Calculated properties

WV2S5Te (Cm) by DFT (r2SCAN) → near-Fermi-level density of states (DOS, window half-width ≈ 0.2 eV) 0.321 states/eV per atom, spin polarisation near the Fermi level -30.86 %, largest local magnetic moment (spin contribution) 0.889 μB